DFT results

optB88-vdW gives ordered PtSe0.75S0.25 (I-42m) a volume of the conventional unit cell (16 atoms) of 345.8 Å³.
DFT-r2SCAN predicts that CsTlMgSnO4 (R3) has a unit cell volume (hexagonal axes) of 455.3 Å³ and a number of atoms in the cell of 24.
DFT-r2SCAN gives La4CoAu3 (P4/mmm) a conventional cell volume of 207.3 Å³, a number of formula units Z of 1 and a volume per atom of 25.91 Å³.
DFT-PBEsol predicts that Nb3Zn (Pmm2) has a unit-cell volume of 67.29 Å³, a number of formula units Z of 1 and a volume per atom of 16.82 Å³.
DFT-r2SCAN predicts that ZnTa4S8 (F-43m) has a unit-cell volume (52 atoms) of 997.4 Å³.
DFT-PBEsol predicts that Ba3Lu4O9 (R32) has a volume of the conventional unit cell (hexagonal axes) of 765.5 Å³, a number of atoms in the cell of 48 and a volume per atom of 15.95 Å³.
r2SCAN+U predicts that ZnNiGe2O6 (C2/c) has a conventional cell volume (40 atoms) of 438.4 Å³.
r2SCAN+rVV10 predicts that CuAuTe2 (I-42d) has a unit-cell volume of 427.4 Å³ and a number of formula units Z of 4.
r2SCAN+rVV10 predicts that Sr3Zn2P4 (C2/m) has a cell volume V of 407.0 Å³, a number of formula units Z of 2 and a volume per atom of 22.61 Å³.
MACE-MPA-0 (machine-learned potential) gives MnFe3N4 (Fmm2) a unit cell volume of 312.3 Å³ and a number of atoms in the cell of 32.
BLYP gives C15b ZrNi5 a volume of the conventional unit cell of 314.9 Å³, a number of formula units Z of 4 and a volume per atom of 13.12 Å³.
PET-OMat-S (machine-learned potential) predicts that NbMoRuCo3 (R3m) has a unit cell volume (hexagonal axes, 18 atoms) of 235.8 Å³.
r2SCAN+rVV10 gives SrBe2B (Cmmm) a volume of the conventional unit cell (Z = 2) of 128.5 Å³.
DFT-r2SCAN predicts that La2AuIn (Fm-3m) has a volume of the unit cell of 469.3 Å³ and a number of formula units Z of 4.
DFT-HSE06 predicts that BaPtO3 (Cmcm) has a unit-cell volume of 270.4 Å³, a number of atoms in the cell of 20 and a volume per atom of 13.52 Å³.
PBE+D3(BJ) gives Hf3SeS5 (P31m) a unit-cell volume (Z = 1) of 198.5 Å³.